Calculated properties

When Zr5Al4 (space group P63/mcm) is calculated with r2SCAN, the occupation n_4d per Zr atom is 3.2, the occupied Zr 4d band center relative to the Fermi level is -1.56 eV, the occupation n_3p per Al atom is 2.2 and the occupied Al 3p band center relative to the Fermi level is -2.26 eV.
When the KMgF3 (100)/GaSb (100) interface is calculated with r²SCAN+rVV10, the work of interfacial separation is 0.30 J/m², the shortest nearest-neighbor distance across the interface is 2.15 Å and the interface dipole is -0.91 eV.
We ran r²SCAN+rVV10 on amorphous Si–Al–O–N (26.5 at.% Si, 11.4 at.% Al, 45.9 at.% O and 16.1 at.% N) (remark: a learned potential made the glass) and found that its density d is 2.73 g cm⁻³.
When PdSeO3 (palladium(II) selenite) (space group C2/m, monoclinic) is calculated with r²SCAN+rVV10, the hole effective mass along the a axis is 0.90 m0, the mh* (∥ b) is 3.6 m0 and the hole effective mass perpendicular to the ab plane is 37 m0.
We ran r²SCAN+rVV10 on single-layer WSi2N4/Pt (111) and found that its unrelaxed W_sep is 0.554 J/m², its interfacial spacing is 3.112 Å, its WF of the contact is 5.816 eV and its VL shift on addition of the two-dimensional layer is -0.951 eV.
We ran HSE06 on Cu3 O12 V4 (space group Cm, monoclinic) and found that its maximum absolute site-projected moment within Cu spheres is 0.72 μ_B and its maximum absolute site-projected moment within V spheres is 0.65 μ_B.
When C12H12N4O3 (space group P-1, triclinic) is calculated with HSE06, the computed Eg^dir is 2.91 eV and the computed band gap in the presence of spin-orbit coupling is 2.86 eV.
When tin-119 Mössbauer spectra of Cr1 Cs1 Se4 Sn1 (space group Pm, monoclinic) is calculated with r²SCAN+rVV10, the Sn Mössbauer isomer shift with respect to CaSnO3 or SnO2 is 1.44 mm/s, the tin quadrupole splitting Δ is 0.21 mm/s, the EFG Vzz (Sn) is -2.49 ×10²¹ V/m² and the quadrupole asymmetry parameter for tin is 0.02.